H3 Hf3 I3 Se2 Te1 (Cm) was studied in HSEsol (remark: doubtful: it includes the strain energy of another functional's geometry), where its alloy formation enthalpy from the R3m parent compounds HfTeHI and HfSeHI equals 1.253 meV per atom.